Simulation summary

Zn5CdSSe5 in Cm; PET-OMAD-S (machine-learned potential); unit cell volume: 545.1 Å³; number of atoms in the cell: 24
TiNi6Ge in P4/mmm; WC; unit cell volume: 89.43 Å³; number of formula units Z: 1
Al4NiCuMo10 in I-42m; DFT-PBEsol; unit cell volume: 465.7 Å³; number of formula units Z: 2
In3Hg3As2PSe3 in Cm; DFT-HSE06; unit cell volume: 680.2 Å³; number of formula units Z: 2
alpha-MoSi2; r²SCAN-L; unit cell volume (6 atoms): 80.70 Å³
W2SiC in Imm2; DFT-PBEsol; unit cell volume: 100.5 Å³; number of atoms in the cell: 8
trigonal Se; PBE+D3(BJ) (remark: doubtful: it relaxed to a cell whose proportions differ from the given one's by over 8%); unit cell volume (3 atoms): 73.15 Å³; volume per atom: 24.38 Å³
Fe2Ru in Fmmm; DFT-PBE; unit cell volume: 152.5 Å³; number of atoms in the cell: 12
NiFe3B2 in Fmm2; MACE-MPA-0 (machine-learned potential); unit cell volume: 215.2 Å³; number of atoms in the cell: 24
SnTi2ZrSe8 in P2; rev-vdW-DF2; unit cell volume: 285.4 Å³; number of atoms in the cell: 12; volume per atom: 23.78 Å³
BaSrPdAg in F-43m; DFT (LDA); unit cell volume: 425.4 Å³; number of formula units Z: 4
La2YAg6 in P6/mmm; DFT-r2SCAN; unit cell volume (Z = 1): 213.6 Å³; volume per atom: 23.73 Å³
CsLiTa2O6 in R3m; SevenNet-l3i5 (machine-learned potential); unit cell volume (hexagonal axes): 410.8 Å³; number of formula units Z: 3
Sn5Si3 in P-43m; RPBE; unit cell volume: 246.1 Å³; number of formula units Z: 1
fcc Sr; DFT-PBE; unit cell volume: 218.8 Å³; number of atoms in the cell: 4
CuSe in P4/nmm; DFT-PBEsol; unit cell volume: 72.92 Å³; number of formula units Z: 2; volume per atom: 18.23 Å³